Within GFN1-xTB (tight binding), In3Al2P5 [I-4m2] is found to have a unit-cell volume (20 atoms) of 487.6 Å³. BaSrHf₂O₆ [Amm2, orthorhombic] was studied in DFT-PBEsol, where its unit-cell volume equals 279.9 Å³ and its number of atoms in the cell equals 20. Sc₃SiSe₂ [Immm, orthorhombic] was studied in DFT-r2SCAN, where its unit-cell volume equals 246.0 Å³ and its number of formula units Z equals 2. Within PET-OMat-S (machine-learned potential), NbWRuCu [Pmm2] is found to have a unit-cell volume (Z = 1) of 60.25 Å³. GdHf16V(CN2)9N18 [Cm] was studied in DFT-r2SCAN, where its unit-cell volume (126 atoms) equals 1557 Å³. CsSrAs [P4/nmm, tetragonal] was studied in DFT-PBEsol, where its unit-cell volume equals 238.7 Å³ and its number of formula units Z equals 2. Within PBE+D3(BJ), In₈Te₂Se₃S₃ [P3m1, trigonal] is found to have a unit-cell volume (16 atoms) of 470.1 Å³ and a volume per atom of 29.38 Å³. Mn₄Rh₃Te₄ [R3m, rhombohedral] was studied in DFT-r2SCAN, where its unit-cell volume (hexagonal axes) equals 674.5 Å³, its number of formula units Z equals 3 and its volume per atom equals 20.44 Å³. PtSi [P2₁3, cubic] was studied in DFT-PBEsol, where its unit-cell volume equals 117.7 Å³ and its number of atoms in the cell equals 8. Within MACE-MPA-0 (machine-learned potential), TiAu₂Ga [P4/mmm, tetragonal] is found to have a unit-cell volume (Z = 1) of 68.54 Å³. Within DFT-r2SCAN, ScTeI₇ [P1̄, triclinic] is found to have a unit-cell volume (18 atoms) of 774.5 Å³. CrAu5 [C2/m] was studied in DFT-PBEsol (remark: not the ground state), where its unit-cell volume (Z = 2) equals 199.8 Å³ and its volume per atom equals 16.65 Å³. Within DFT-PBEsol, Ba2AuAs [R-3m] is found to have a unit-cell volume (hexagonal axes, 12 atoms) of 432.1 Å³. LaZrCo [P4/nmm, tetragonal] was studied in DFT-r2SCAN, where its unit-cell volume (Z = 2) equals 133.3 Å³. Within r²SCAN+rVV10, CaHf₁₅O₃₁ [P1, triclinic] is found to have a unit-cell volume of 554.6 Å³ and a number of atoms in the cell of 47. Within PBE+D3(BJ), Na₂VF₆ [P3̄m1, trigonal] is found to have a unit-cell volume (9 atoms) of 110.3 Å³ and a volume per atom of 12.26 Å³.